First-principles data

We ran HSE06 + SOC on hole transport in BaAlSiH [P3m1, #156] and found that its highest power factor normalised by the relaxation time at 300 K with a Seebeck coefficient of magnitude no less than 100 microvolts per K is 8.8 ×10¹⁰ W/(m K² s).

When Hf2TiS6 [C2/m] is calculated with DFT-HSE06, the computed electronic band gap is 1.31 eV.